{"formula": "AlBAs2", "sg": "I-42d", "xc": "hybrid DFT (HSE06)", "cell volume V (Z = 4) [Å³]": 285.1}
{"formula": "CaMg₃Cu₈", "sg": "R3m, rhombohedral", "xc": "DFT (r2SCAN)", "unit-cell volume (hexagonal axes) [Å³]": 531.0, "number of formula units Z": 3}